First-principles data

Ru5Si3 (Cm); r²SCAN; E above hull: 79 meV per atom; cohesive energy: 6.10 eV atom⁻¹; DOS at EF: 0.57 per eV per atom; band-structure Sommerfeld coefficient γ_band: 10.72 mJ/(mol K²); D_calc: 9.30 g/cc
MgNi4Au (F-43m); r²SCAN; E above hull: 124 meV per atom; cohesive energy: 4.04 eV atom⁻¹; DOS at EF: 0.69 per eV per atom; band-structure Sommerfeld coefficient γ_band: 9.78 mJ/(mol K²); D_calc: 9.96 g/cc; ΔEf with SOC: -0.087 eV atom⁻¹
ZrCoZnIn (F-43m); r²SCAN; E above hull: 121 meV per atom; cohesive energy: 3.78 eV atom⁻¹; DOS at EF: 0.26 per eV per atom; band-structure Sommerfeld coefficient γ_band: 2.40 mJ/(mol K²); D_calc: 8.31 g/cc
Sc2ZrAs3 (Pnma); r²SCAN; E above hull: 4 meV per atom; cohesive energy: 5.24 eV atom⁻¹; DOS at EF: 0.27 per eV per atom; band-structure Sommerfeld coefficient γ_band: 3.78 mJ/(mol K²); D_calc: 5.52 g/cc
Mo12Ge3Si (Pmmm); r²SCAN; E above hull: 0.0 meV per atom; cohesive energy: 5.44 eV atom⁻¹; DOS at EF: 0.47 per eV per atom; band-structure Sommerfeld coefficient γ_band: 17.8 mJ/(mol K²); D_calc: 9.73 g/cc
Y2PtAg (Amm2); r²SCAN; E above hull: 24 meV per atom; cohesive energy: 5.02 eV atom⁻¹; DOS at EF: 0.56 per eV per atom; band-structure Sommerfeld coefficient γ_band: 5.28 mJ/(mol K²); D_calc: 8.59 g/cc; ΔEf with SOC: -0.815 eV atom⁻¹
Pt2CuGa (P4/mmm); r²SCAN; E above hull: 6 meV per atom; cohesive energy: 5.04 eV atom⁻¹; DOS at EF: 0.19 per eV per atom; band-structure Sommerfeld coefficient γ_band: 1.80 mJ/(mol K²); D_calc: 15.56 g/cc; ΔEf with SOC: -0.487 eV atom⁻¹
Y2Mn2Ni15 (R-3m); r²SCAN; E above hull: 40 meV per atom; cohesive energy: 4.67 eV atom⁻¹; DOS at EF: 0.83 per eV per atom; band-structure Sommerfeld coefficient γ_band: 37.2 mJ/(mol K²); D_calc: 8.12 g/cc
CrAmO4 (I41/amd); r2SCAN+U; E above hull: 103 meV per atom; DOS at EF: 0.31 per eV per atom; band-structure Sommerfeld coefficient γ_band: 4.44 mJ/(mol K²); D_calc: 7.11 g/cc; ΔEf with SOC: -2.567 eV atom⁻¹
NbFe4Ir (F-43m); r²SCAN; E above hull: 67 meV per atom; cohesive energy: 5.50 eV atom⁻¹; DOS at EF: 0.98 per eV per atom; band-structure Sommerfeld coefficient γ_band: 13.92 mJ/(mol K²); D_calc: 10.82 g/cc; ΔEf with SOC: -0.134 eV atom⁻¹
V3MoMn2 (P4/mmm); r²SCAN; E above hull: 26 meV per atom; cohesive energy: 4.52 eV atom⁻¹; DOS at EF: 0.37 per eV per atom; band-structure Sommerfeld coefficient γ_band: 5.22 mJ/(mol K²); D_calc: 7.25 g/cc
La4Ge2AsCl (I4/mmm); r2SCAN+rVV10; E above hull: 10 meV per atom; cohesive energy: 5.20 eV atom⁻¹; DOS at EF: 0.23 per eV per atom; band-structure Sommerfeld coefficient γ_band: 4.24 mJ/(mol K²); D_calc: 5.81 g/cc
NbBi2 (I4/mcm); r2SCAN+rVV10; E above hull: 88 meV per atom; cohesive energy: 3.91 eV atom⁻¹; DOS at EF: 0.68 per eV per atom; band-structure Sommerfeld coefficient γ_band: 4.83 mJ/(mol K²); D_calc: 11.61 g/cc; ΔEf with SOC: 0.094 eV atom⁻¹
Y6Pd2Ag (Immm); r²SCAN; E above hull: 20 meV per atom; cohesive energy: 4.45 eV atom⁻¹; DOS at EF: 0.95 per eV per atom; band-structure Sommerfeld coefficient γ_band: 20.16 mJ/(mol K²); D_calc: 5.99 g/cc
Mg4Ag3Au (R-3m); r²SCAN; E above hull: 1 meV per atom; cohesive energy: 2.68 eV atom⁻¹; DOS at EF: 0.28 per eV per atom; band-structure Sommerfeld coefficient γ_band: 5.28 mJ/(mol K²); D_calc: 7.19 g/cc; ΔEf with SOC: -0.326 eV atom⁻¹
Li4Ba2GeSi (Pmm2); r²SCAN; E above hull: 0.0 meV per atom; cohesive energy: 2.77 eV atom⁻¹; DOS at EF: 0.08 per eV per atom; band-structure Sommerfeld coefficient γ_band: 1.52 mJ/(mol K²); D_calc: 3.36 g/cc
Ba4Sr5Ca2 (C2/m); r²SCAN; E above hull: 58 meV per atom; cohesive energy: 1.89 eV atom⁻¹; DOS at EF: 0.72 per eV per atom; band-structure Sommerfeld coefficient γ_band: 18.8 mJ/(mol K²); D_calc: 2.79 g/cc
HfTi2InC (P4/mmm); r²SCAN; E above hull: 42 meV per atom; cohesive energy: 5.76 eV atom⁻¹; DOS at EF: 0.52 per eV per atom; band-structure Sommerfeld coefficient γ_band: 6.10 mJ/(mol K²); D_calc: 8.19 g/cc; ΔEf with SOC: -0.611 eV atom⁻¹
LaMg3Ge2 (C2/m); r²SCAN; E above hull: 86 meV per atom; cohesive energy: 3.28 eV atom⁻¹; DOS at EF: 0.41 per eV per atom; band-structure Sommerfeld coefficient γ_band: 5.76 mJ/(mol K²); D_calc: 4.40 g/cc
Ni2CrSe4 (P-1); r²SCAN; E above hull: 56 meV per atom; cohesive energy: 3.75 eV atom⁻¹; DOS at EF: 0.38 per eV per atom; band-structure Sommerfeld coefficient γ_band: 6.23 mJ/(mol K²); D_calc: 6.30 g/cc
Sc8CoPt2 (C2/m); r²SCAN; E above hull: 5 meV per atom; cohesive energy: 5.01 eV atom⁻¹; DOS at EF: 0.81 per eV per atom; band-structure Sommerfeld coefficient γ_band: 21.1 mJ/(mol K²); D_calc: 6.02 g/cc; ΔEf with SOC: -0.622 eV atom⁻¹
Y3Al4Si6 (P-3m1); r²SCAN; E above hull: 8 meV per atom; cohesive energy: 4.67 eV atom⁻¹; DOS at EF: 0.30 per eV per atom; band-structure Sommerfeld coefficient γ_band: 9.1 mJ/(mol K²); D_calc: 3.51 g/cc
LaLuNi2Al4 (Amm2); r²SCAN; E above hull: 45 meV per atom; cohesive energy: 4.59 eV atom⁻¹; DOS at EF: 0.48 per eV per atom; band-structure Sommerfeld coefficient γ_band: 9.12 mJ/(mol K²); D_calc: 6.09 g/cc
Ti3MnPt12 (P4/mmm); r²SCAN; E above hull: 0.0 meV per atom; cohesive energy: 6.18 eV atom⁻¹; DOS at EF: 0.49 per eV per atom; band-structure Sommerfeld coefficient γ_band: 18.4 mJ/(mol K²); D_calc: 17.51 g/cc; ΔEf with SOC: -0.822 eV atom⁻¹